Computed values

DFT-r2SCAN run on La8ZnIn2 in C2/m, #12 finished: unit cell volume = 716.1 Å³, number of atoms in the cell = 22
DFT-PBEsol run on Rh2MnSe6 in C2/m finished: unit cell volume = 329.5 Å³, number of atoms in the cell = 18, volume per atom = 18.31 Å³
r2SCAN+rVV10 run on CsBi in P2_1/c, #14 finished: unit cell volume (32 atoms) = 1543 Å³, volume per atom = 48.21 Å³
PET-OMat-S (machine-learned potential) run on Ta2Rh3 in Fdd2 finished: unit cell volume (40 atoms) = 628.9 Å³
DFT-r2SCAN run on CaPtP2 in P2/m, #10 finished: unit cell volume = 79.96 Å³, number of atoms in the cell = 4, volume per atom = 19.99 Å³
DFT-PBEsol run on Rb2HgF5 in P4/mmm, #123 finished: unit cell volume (Z = 1) = 167.4 Å³, volume per atom = 20.92 Å³
DFT-r2SCAN run on CaLa2Se4 in I-42d, #122 finished: unit cell volume = 744.1 Å³, number of atoms in the cell = 28
SevenNet-l3i5 (machine-learned potential) run on Sc3Au2Si4 in C2/m finished: unit cell volume (18 atoms) = 319.2 Å³, volume per atom = 17.73 Å³
MACE-MPA-0 (machine-learned potential) run on diiron carbide (Fe2C) in I4/mcm, #140 finished: unit cell volume = 103.4 Å³, number of atoms in the cell = 12
r2SCAN+U run on Sr16Ni15RhO48 in Cm, #8 finished: unit cell volume (Z = 2) = 1941 Å³
MACE-MPA-0 (machine-learned potential) run on iridium pernitride (IrN2) in P2_1/c, #14 (remark: doubtful) finished: unit cell volume = 112.0 Å³, number of formula units Z = 4
DFT-r2SCAN run on RuCuZn2 in Fm-3m, #225 finished: unit cell volume (Z = 4) = 205.9 Å³, volume per atom = 12.87 Å³
DFT-PBE run on TlGaSSe in P4/mmm, #123 finished: unit cell volume = 94.09 Å³, number of formula units Z = 1
rVV10 run on Li2SnI6 in R-3, #148 finished: unit cell volume (hexagonal axes) = 925.3 Å³, number of atoms in the cell = 27
DFT-r2SCAN run on CaOsH8 in P422, #89 finished: unit cell volume (Z = 1) = 89.10 Å³
PET-OMat-S (machine-learned potential) run on Si5Ge2Sn3 in Cm finished: unit cell volume = 502.0 Å³, number of formula units Z = 2
PET-OMAD-S (machine-learned potential) run on Sn6S5Se in Amm2 finished: unit cell volume = 562.0 Å³, number of atoms in the cell = 24
DFT-r2SCAN run on LaUCd2Sb2O2 in P4mm, #99 finished: unit cell volume = 180.2 Å³, number of atoms in the cell = 8
r2SCAN+rVV10 run on Ni2SnTe2 in P63/mmc finished: unit cell volume = 206.6 Å³, number of atoms in the cell = 10
DFT-PBEsol run on Ir2Si in Fm-3m, #225 finished: unit cell volume = 175.1 Å³, number of formula units Z = 4
r2SCAN+rVV10 run on Cd4In3Ga5S16 in P-4 finished: unit cell volume = 661.1 Å³, number of formula units Z = 1
DFT-r2SCAN run on RbPd5TlTe2 in P4/mmm, #123 finished: unit cell volume (9 atoms) = 205.2 Å³
DFT-PBEsol run on Zn4VPN6 in Cm, #8 finished: unit cell volume = 260.8 Å³, number of formula units Z = 2
DFT-r2SCAN run on Ca6AlGa3As8 in P1, #1 finished: unit cell volume = 436.4 Å³, number of formula units Z = 1, volume per atom = 24.24 Å³
rev-vdW-DF2 run on Al2CS in R-3m, #166 finished: unit cell volume (hexagonal axes, 12 atoms) = 145.8 Å³
DFT-r2SCAN run on GdSi3N5 in P2_12_12_1, #19 finished: unit cell volume = 411.1 Å³, number of atoms in the cell = 36, volume per atom = 11.42 Å³
TM run on BaCaAuSb in F-43m, #216 finished: unit cell volume = 478.2 Å³, number of formula units Z = 4
DFT-HSE06 run on LaMgAsO in P4/nmm finished: unit cell volume (8 atoms) = 162.9 Å³
DFT-r2SCAN run on Ni5SnAs2 in Cmcm, #63 finished: unit cell volume = 416.3 Å³, number of atoms in the cell = 32
rigid-ion Morse (force field) run on MgZnO2 in P3m1 finished: unit cell volume = 47.37 Å³, number of formula units Z = 1
r2SCAN+rVV10 run on alpha-titanium aluminum carbide 312 finished: unit cell volume (Z = 2) = 151.2 Å³
DFT-PBE run on V2O5 in I4/mmm finished: unit cell volume (Z = 2) = 218.1 Å³, volume per atom = 15.58 Å³